Simulation summary

Q: What does GGA-PBE give for VNiB (Pnma, #62)?
A: The bulk elastic modulus is 261 GPa.

Q: What does r²SCAN give for Ru2TaSi (Fm-3m)?
A: The volumetric mass density is 11.99 g/cm3.

Task: estimate the GGA-PBE result for ordered Na$_{0.75}$Li$_{0.25}$NbO$_3$ (R3, #146) (remark: doubtful: it includes the strain energy of another functional's geometry).
Answer: excess enthalpy over a mechanical mixture of R3c LiNbO$_3$ and R3c NaNbO$_3$ 11.90 meV atom⁻¹

Q: What does GGA-PBEsol give for rock-salt SrS (at 8 GPa) (remark: without LO-TO splitting)?
A: The highest-frequency Γ mode without LO–TO splitting is 232 1/cm.
In the lab, SrS (NaCl type, Fm-3m) at ambient pressure shows a zone-centre TO phonon of 194 cm⁻¹.

Task: estimate the the Bethe-Salpeter equation (on r²SCAN's bands) result for CdZnOF$_2$ (Cc, #9).
Answer: E(first bright exciton) − E(S$_1$) 0.000 meV

Q: What does rev-vdW-DF2 give for CsCl-type TiAl (on the lattice of TiMo)?
A: The N(E) within ~0.2 eV of E$_F$ is 1.124 states/eV per atom and the avg. Fermi velocity v$_F$ is 2.734 10⁵ m/s.

Task: estimate the r²SCAN+U result for Cr$_2$F$_5$ (C2/m, #12).
Answer: volumetric mass density 2.70 g/cm3 and energy above the lowest-energy combination of other phases 52 meV atom⁻¹

Q: What does r²SCAN+U+rVV10 give for MgZn$_2$MnO$_4$ (P3m1, #156)?
A: The volume is 12 Å3/atom.

Q: What does r²SCAN give for Li$_2$RhPdH (P4/nmm, #129)?
A: The net magnetization is 0.0 μB per atom.

Task: estimate the GGA-PBEsol result for D022 TiAl$_3$ (at 6 GPa).
Answer: resistivity ρ at 300 K 9 μΩ-cm
In the lab, TiAl3 (I4/mmm) shows a resistivity of 20 μΩ cm (film, approximate value).

Task: estimate the PET-OMat-S (machine-learned potential) result for the rock-salt HfC(001) surface (Fm$\bar{3}$m, #225) (16.3 Å film).
Answer: surface energy γ 1.7 J/m2
Experiment gives HfC (phase not stated) a mean surface energy of 2.13 J/m² (1723 K, multiphase equilibrium).

Task: estimate the r²SCAN result for WB2P4 (P63mc).
Answer: modulus of rigidity 127 GPa and tensile modulus 303 GPa

Task: estimate the GW (G0W0 from r²SCAN) result for RbCaCl$_3$ (R$\bar{3}$c, #167).
Answer: calculated VBM–CBM gap 8.6 eV

Task: estimate the r²SCAN result for Na2SrZnSb2 (P21/m).
Answer: net magnetization 0.0 μB per atom

Task: estimate the r²SCAN+rVV10 with independent particles and HSE06's gap, at 589 nm result for TlCa$_2$TaO$_6$ (P2$_1$/c, #14) (gap: HSE06, wavelength: 589, thickness: 500).
Answer: n at 589 nm (for ħω < direct E$_g$) 2.16 and birefringence Δn at 589 nm for a photon energy below the direct gap 0.038

Q: What does PW91 give for BeZnS$_2$ (P$\bar{4}$m2, #115) (+1% uniaxial strain along [100], other dimensions held)?
A: The direction-averaged hole mass m$_h$ (harmonic mean) is 0.447 m_e.